Simulation summary

r²SCAN+rVV10, from the Fermi surface gives Ir<sub>6</sub>Sn<sub>5</sub>B<sub>2</sub> (P-62m, hexagonal) a ⟨ω<sub>p</sub>⟩ of 3.19 eV.
r²SCAN+rVV10 gives spinel Cu<sub>2</sub>GeO<sub>4</sub> a magnetic moment per atom of 0.00 Bohr magnetons per atom.
r2SCAN predicts that CaBiHg<sub>2</sub>F<sub>7</sub> (P1, triclinic) has a calculated density of 6.76 g/cm^3, an energy above the lowest-energy combination of other phases of 66 meV atom⁻¹ and an E<sub>coh</sub> of 3.58 eV/atom.
r2SCAN gives V4C2N (P2/c) a formation enthalpy of -0.81 eV/atom.
r2SCAN predicts that palladium triphosphide (Im-3, cubic) has a r.m.s. velocity on the Fermi surface of 2.81 10⁵ m/s.
r²SCAN+rVV10 gives anti-CdCl2-type caesium oxide (0001) (R-3m, rhombohedral) a specific surface energy of 0.10 J/m².
PBE gives TaWAl<sub>4</sub> (P4/mmm, tetragonal) a DOS near E<sub>F</sub> (about ±0.2 eV) of 0.768 states/eV per atom.
LDA predicts that nickel disilicide (Fm-3m, cubic) (under 2 GPa) has a lowest ω<sub>opt</sub>(Γ) (< 0 if imaginary) of 321.0 cm⁻¹.
r2SCAN gives Ac2Al2I (P63/mmc) a minimum eigenvalue of the electron-phonon resistivity tensor ρ<sub>e</sub>-ph at 300 K of 22.12 μΩ cm, a resistivity anisotropy ρ<sub>max</sub>/ρ<sub>min</sub> of 13.53, a Ziman resistivity ρ<sub>e</sub>-ph at T = 77 K (r²SCAN) of 6.15 μΩ cm, a temperature coefficient of the phonon-limited resistivity at 300 K in r2SCAN of 0.353 % per K, a r2SCAN Drude scattering time τ at 300 K of 18.1 fs and a plasma energy ħω_p (r2SCAN) of 2.91 eV.
EAM (force field) predicts that Mo3Ag (Pm-3m) has an atomic volume of 17.5 Å³/atom.
HSE06 predicts that TiVF6 (Fm-3m) has a formation enthalpy of -3.50 eV/atom.
r2SCAN predicts that HfNbBe<sub>2</sub>B<sub>2</sub> (P6<sub>3</sub>/mmc, hexagonal) has a K<sub>0</sub> of 209 GPa.
HSE06 predicts that Tl<sub>2</sub>InAlSe<sub>4</sub> (I-42m, tetragonal) has a calculated band-gap energy of 1.12 eV.
r2SCAN predicts that Zintl phase sodium thallide has a calculated density of 7.19 g/cm^3, an energy above the lowest-energy combination of other phases of -15 meV atom⁻¹, an E<sub>coh</sub> of 1.75 eV/atom and a DOS at E<sub>F</sub> of 0.26 per eV per atom.
r²SCAN+rVV10 fit to orders gives alpha-manganese telluride (transition: Néel) a Weiss constant from a fit to ordered spin states of -802 K, a spin-wave bandwidth from exchange constants fitted to magnetic orderings of 63 meV and a spin-wave velocity (total-energy mapping) of 31.0 km/s. In the lab, it shows a Curie-Weiss temperature of -690 K (hexagonal, polycrystal, magnetic susceptibility).
HSE06+D3 predicts that LuBr3 (P63/mmc) has a calculated lowest direct bandgap of 3.73 eV, a calculated density of 4.88 g/cm^3 and an energy above the lowest-energy combination of other phases of 112 meV atom⁻¹. When LuBr3 (R-3) is measured, the density is 5.17 g/cm³ (given as specific gravity).